Simulation summary

* Fd-3m LaNi2(100) on P42/mnm MoO2(001): r²SCAN+rVV10 work of separation per unit area 2.91 J/m², shortest interatomic distance across the interface 2.26 Å, junction contact potential -1.49 eV
* TaLaCa2O6 [R-3]: r²SCAN+D3(BJ)-ATM softest optical mode frequency at q = 0 (negative if unstable) 116.9 1/cm, ε∞ (isotropic average) 4.065, static refractive index n(0) averaged over directions 2.016, Δn (ne − no) -0.010
* GaCdDy [P-62m], electron carriers: DFT-HSE06 maximum PF/τ at room temperature 1.0 ×10¹⁰ W/(m K² s), maximum PF/τ at 600 K 5.0 ×10¹⁰ W/(m K² s), maximum PF/τ at 900 K 10 ×10¹⁰ W/(m K² s)
* Ga6InMg [Pmm2]: DFT-r2SCAN L* (CIELAB colour) 92, a* (CIELAB colour) 0.00, CIE b* 0.00, C* (CIELAB color) 1
* MgRbN3O6 [R3]: DFT-PBEsol B0 33 GPa
* Ruddlesden–Popper Sn2Ba3O7, potassium substitutional on barium, 4e site (0, 0, 0.19): DD-RSH-CAM (remark: further charges may be stable) E(0/-1) - E_VBM 1.72 eV, E_CBM - E(0/-1) 3.11 eV
* P4/mmm NbIr(100) on Pm-3m MgPd(110): r²SCAN+rVV10 work of separation per unit area 3.41 J/m², shortest interatomic distance across the interface 2.62 Å, junction contact potential 0.469 eV
* (NH4)2CuF4·2H2O [C2/c]: r²SCAN+rVV10 mh* along [101] 7.6 m_0
* HgCu2SiTe2S2 [C2]: r²SCAN + spin-orbit coupling VB spin splitting 0.00 meV, spin-splitting coefficient αVB 0.27 eV Å, spin splitting of the conduction band 0.00 meV, k-linear conduction-band spin-splitting coefficient 0.32 eV Å
* chalcopyrite GaAgS2 [I-42d], cobalt substitutional on gallium: DD-RSH-CAM E(0/-1) - E_VBM 0.15 eV, E_CBM - E(0/-1) 2.64 eV
* AlMn6Ge [P4/mmm]: DFT-r2SCAN electronic density of states at the Fermi level N(EF) 0.49 per eV per atom
* NdI3O9 [P21/c]: DFT-r2SCAN (remark: 4f levels left out) E_above_hull 0.0 meV per atom, D_calc 5.50 g cm⁻³, formation energy per atom including spin-orbit coupling -1.037 eV atom⁻¹; vs observed: NdI3O9 (phase not stated): density 5.44 g/cm³ (calculated X-ray density), formation enthalpy -332 kcal/mol, or -1.11 eV/atom (298 K)
* Fddd Ag2SeO4(001) on P63/mmc WSe2(0001): r²SCAN+rVV10 with HSE06 band edges VBO (film − the substrate) -1.92 eV, CBO (film − the substrate) -1.30 eV
* Zn4PtLa [Pmma]: DFT-r2SCAN worst-axis resistivity scaling figure of merit ρ0 × λ 22.5 ×10⁻¹⁶ Ω m²
* Fe2GeS4 [I-42m]: DFT-PBEsol V/N 18.9 Å^3/atom
* Li6Ni3Fe5CrO15 [P-1]: r²SCAN+U maximum local magnetic moment 3.95 Bohr magnetons, volume magnetization μ0M 1.38 T, min(E_non-FM) − EFM -14 meV per magnetic atom